formula, symmetry, theory, result
LaAl2, I41/amd, r²SCAN, volume of the unit cell (Z = 4) 308.4 Å³
V3MnO8, "Cm, #8", PBEsol, volume of the unit cell (Z = 2) 267.3 Å³
GaP, "P4_2/mnm, #136", MACE-MPA-0 (machine-learned potential), volume of the unit cell (8 atoms) 175.4 Å³; volume per atom 21.93 Å³
ScSnTe2, "R-3m, #166", r²SCAN, "volume of the unit cell (hexagonal axes, 12 atoms) 362.9 Å³"